Computed values

1. Pb2ZnSeTe2 in I4/mmm: GGA-PBEsol cell volume V (12 atoms) 354.9 Å³, volume per atom 29.58 Å³
2. Cu₃UO₆ in R3̄: r²SCAN+U cell volume V (hexagonal axes, Z = 3) 360.0 Å³, volume per atom 12.00 Å³
3. cubic TlCdF₃: r²SCAN (remark: doubtful: two programs disagree under PBEsol) cell volume V 86.34 Å³, number of formula units Z 1
4. CaV₂As₂ in P3̄m1: PET-OMat-S (machine-learned potential) cell volume V 98.63 Å³, number of atoms in the cell 5
5. GaAl₃PAs₃ in R3m: GFN1-xTB (tight binding) cell volume V (hexagonal axes) 527.1 Å³, number of formula units Z 3
6. WMo₃ in P4/mmm: EAM (force field) cell volume V 63.02 Å³, number of formula units Z 1
7. Mg₂HfO₄ in Imma: GGA-PBEsol cell volume V 327.7 Å³, number of atoms in the cell 28
8. ZrIr₂ in Cmmm: LDA cell volume V (Z = 4) 188.8 Å³
9. Cu₃Rh₂Pt in P3m1: mBEEF cell volume V 77.05 Å³, number of formula units Z 1, volume per atom 12.84 Å³
10. TiAuGa in F4̄3m: GGA-PBEsol cell volume V 218.0 Å³, number of formula units Z 4, volume per atom 18.16 Å³
11. BaAu₂SnS₄ in I222: GGA-PBEsol cell volume V (Z = 2) 406.5 Å³
12. Ba₂SrTi₂O₇ in I4/mmm: r²SCAN cell volume V (Z = 2) 332.9 Å³, volume per atom 13.87 Å³
13. ScInGa₂N₄ in P4/mmm: PET-MAD-S 1.6 (machine-learned potential) cell volume V (8 atoms) 86.20 Å³
14. BaIn in Cmcm: r²SCAN cell volume V 583.8 Å³, number of formula units Z 8
15. CsH₄BO₄ in P4/n: GGA-PBE cell volume V 231.0 Å³, number of formula units Z 2
16. NH₄BiI₄ in C2: HSE06+D3 cell volume V (Z = 2) 487.6 Å³